1. hexagonal ZrTi$_{6}$Sb$_{6}$ [P6/mmm, No. 191]: r2SCAN absorption cross section per particle volume (C$_{abs}$/V) for a small sphere immersed in water, 400 to 700 nm 13 μm²/μm³, absorption cross section per particle volume (C$_{abs}$/V) for a small sphere immersed in water, 700 to 1350 nm 5.1 μm²/μm³
2. Hf2CN [R-3m], spin-orbit: if heavy: the Boltzmann equation for a metal (r²SCAN, scaled by Ziman's formula, with PBEsol's spin-orbit correction) phonon contribution to the resistivity at 77 K from Ziman's formula with the r2SCAN functional and any spin-orbit coupling (SOC) correction 1.11 uOhm cm
3. orthorhombic CuNiSbS$_{4}$ [Imma, No. 74]: r2SCAN net magnetic moment μ 0.00 Bohr magnetons per atom
4. monoclinic Ag$_{3}$IrF$_{8}$ [C2, No. 5]: r2SCAN formation enthalpy -1.43 eV per atom
5. Hg3Te2Br2 [I213]: r²SCAN+rVV10 incompressibility 23 GPa
6. tetragonal BaTi$_{2}$As$_{2}$ [I4/mmm, No. 139]: r2SCAN Ti–As nearest-neighbor distance 2.57 angstrom, Ba–As nearest-neighbor distance 3.50 angstrom
7. SrFeCoSi2 [I-4m2]: r2SCAN imaginary part of the interband dielectric function at 0.5 eV 25, imaginary part of the interband dielectric function at 0.75 eV 22, imaginary part of the interband dielectric function at 1 eV 18, imaginary part of the interband dielectric function at 1.25 eV 23, imaginary part of the interband dielectric function at 1.5 eV 19, imaginary part of the interband dielectric function at 2 eV 11
8. MgIn4Ga [C2/m]: r2SCAN elastic stiffness constant C$_{11}$ 54.1 GPa, elastic stiffness constant C$_{12}$ 38.3 GPa, elastic stiffness constant C$_{13}$ 43.2 GPa, elastic stiffness constant C$_{22}$ 53.3 GPa, elastic stiffness constant C$_{23}$ 43.0 GPa, elastic stiffness constant C$_{33}$ 56.3 GPa